Computed values

When a substitutional Ga impurity at the Al site (Ga_Al) (8-fold site) in HfNi₄Al₃ (space group R3̄m, No. 166) (1 out of 12) is calculated with HSE06 (remark: doubtful: it includes the strain energy of another functional's geometry), the substitution energy is 0.58 eV.
When a substitutional Sb impurity at the Ga site (Sb_Ga) in chalcopyrite CuGaTe₂ (1 out of 10) is calculated with PET-OMat-S+D3(BJ) (machine-learned potential), the substitution energy is 1.71 eV.
We ran r2SCAN+rVV10 on Al substituting for In (site 1 of 2) in CdIn2S2Se2 (space group C2) (1 in 10) and found that its substitution energy is -1.08 eV.
When a substitutional K impurity at the Ba site (K_Ba) in Ba₂Pt₆GaGe (space group R3̄m, No. 166) (1 out of 6) is calculated with BEEF-vdW, the substitution energy is 1.79 eV.
We ran SCAN+rVV10 on a substitutional Nb impurity at the W site (Nb_W) in WMoS₂Se₂ (space group Pmn2₁, No. 31) (1 out of 4) (remark: doubtful: it includes the strain energy of another functional's geometry) and found that its substitution energy is -1.05 eV.
We ran PBEsol on As substituting for Si in Hf3Si2 (space group P4/mbm) (1 in 12) and found that its substitution energy is -0.24 eV.
We ran HSE06+D3(BJ) on a substitutional Al impurity at the Sn site (Al_Sn) in TiSnTaSe₆ (space group P3m1, No. 156) (1 out of 4) and found that its substitution energy is -1.19 eV.
When Au substituting for Co (next to 4 Al, 4 Co and 4 Ta) in TaNbCo3Al3 (space group P4mm) (1 in 12) is calculated with PBEsol, the substitution energy is 0.23 eV.
We ran MS0 on a substitutional Rh impurity at the Ti site (Rh_Ti) in TiAu₂ (space group I4/mmm, No. 139) (1 out of 9) (remark: doubtful: it includes the strain energy of another functional's geometry) and found that its substitution energy is 2.41 eV.
When a substitutional Cd impurity at the Pd site (Cd_Pd) (6-fold site) in BaPd₅ (space group P6/mmm, No. 191) (1 out of 30) is calculated with HSE06 (remark: doubtful), the substitution energy is -0.91 eV.
When a substitutional Zn impurity at the Al site (Zn_Al) (site 1 of 3) in PtCuAl₆ (space group Pmmm, No. 47) (1 out of 24) is calculated with r²SCAN (remark: doubtful), the substitution energy is 0.30 eV.
We ran MACE-MPA-0 (machine-learned potential) on a substitutional C impurity at the B site (C_B) (9-fold site) in HfNb₂B₄ (space group Immm, No. 71) (1 out of 20) and found that its substitution energy is 1.63 eV.
We ran r2SCAN+rVV10 on a substitutional Pt impurity at the Si site (Pt_Si) (6-fold site) in BaSi₄O₉ (space group P6̄c2, No. 188) (1 out of 8) and found that its substitution energy is 7.56 eV.
We ran r2SCAN+D3(BJ) on a substitutional Bi impurity at the Se site (Bi_Se) (site 1 of 4) in 6R-TaSe₂ (space group R3m, No. 160) (1 out of 16) and found that its substitution energy is 1.88 eV.
When a substitutional Ga impurity at the In site (Ga_In) in MgCuInTe₃ (space group Cm, No. 8) (1 out of 6) is calculated with PBEsol, the substitution energy is 0.02 eV.
When a substitutional Al impurity at the Ga site (Al_Ga) in CaRh₂GaSi (space group I4mm, No. 107) (1 out of 5) is calculated with r2SCAN+D3(BJ), the substitution energy is -0.03 eV.
We ran PBEsol+D3 on a substitutional Au impurity at the Ge site (Au_Ge) in Ag₂GeSiTe₄ (space group Fmm2, No. 42) (1 out of 4) (remark: doubtful: it includes the strain energy of another functional's geometry) and found that its substitution energy is 0.76 eV.
When a substitutional Na impurity at the Ta site (Na_Ta) in B-Ta₂O₅ (1 out of 8) is calculated with PBEsol, the substitution energy is 13.04 eV.
We ran HSE06+D3(BJ) on a substitutional P impurity at the S site (P_S) (3-fold site) in Bi₃S₄ (space group R3̄m, No. 166) (1 out of 16) and found that its substitution energy is 0.61 eV.
We ran PBEsol on a substitutional Si impurity at the Ge site (Si_Ge) in La₂NiGeO₆ (space group C2/m, No. 12) (1 out of 4) (remark: not the ground state) and found that its substitution energy is -3.04 eV.
When a substitutional As impurity at the S site (As_S) in Li₂PbSnS₂Se₂ (space group C2, No. 5) (1 out of 8) is calculated with SevenNet-0 (machine-learned potential), the substitution energy is 1.42 eV.
We ran PBEsol on a substitutional Sc impurity at the Ge site (Sc_Ge) (7-fold site) in Pt₃Ge₂ (space group Cmcm, No. 63) (1 out of 12) and found that its substitution energy is -0.93 eV.
When a substitutional Sb impurity at the Ge site (Sb_Ge) in Na₂In₂GeSe₆ (space group Cc, No. 9) (1 out of 4) is calculated with PBEsol, the substitution energy is 1.27 eV.
When a substitutional Zr impurity at the Ta site (Zr_Ta) in TaAu₅ (space group Amm2, No. 38) (1 out of 6) is calculated with WC (remark: doubtful: it includes the strain energy of another functional's geometry), the substitution energy is -1.44 eV.